Simulation summary

Hf2MoSn [P4/mmm] by DFT (r2SCAN) → magnitude of the Mo quadrupole coupling constant 5.40 MHz, highest Mo NQR frequency 1.62 MHz, electric field gradient V_zz at Sn -2.41 ×10²¹ V/m², Sn-site field-gradient asymmetry parameter 0.00